Simulation summary

[HSE06] a-Ta2O5, point defect N_O, averaged over sites (remark: this method missed its lab check; a learned potential made the glass): vertical charge transition level above the VBM, charge 0 to +1 = 0.29 eV, vertical charge transition level below the CBM, charge 0 to +1 = 4.62 eV, vertical charge transition level above the VBM, charge 0 to -1 = 3.35 eV, vertical charge transition level below the CBM, charge 0 to -1 = 1.54 eV, vertical charge transition level above the VBM, charge -1 to 0 = 0.67 eV, vertical charge transition level below the CBM, charge -1 to 0 = 4.21 eV
[HSE06] a-InGaZnO4, point defect Tl_In, averaged over sites (remark: this method missed its lab check; a learned potential made the glass): vertical charge transition level above the VBM, charge -1 to 0 = 1.75 eV, vertical charge transition level below the CBM, charge -1 to 0 = 0.94 eV, vertical charge transition level above the VBM, charge -2 to -1 = 1.42 eV, vertical charge transition level below the CBM, charge -2 to -1 = 1.27 eV
[HSE06] a-SrTiO3, point defect Nb_Ti, averaged over sites (remark: this method missed its lab check; a learned potential made the glass): vertical charge transition level above the VBM, charge 0 to +1 = 2.74 eV, vertical charge transition level below the CBM, charge 0 to +1 = 2.03 eV
[HSE06] a-Al2HfO5, point defect Cu_Hf, averaged over sites (remark: this method missed its lab check; a learned potential made the glass): vertical charge transition level above the VBM, charge -3 to -2 = 2.39 eV, vertical charge transition level below the CBM, charge -3 to -2 = 3.34 eV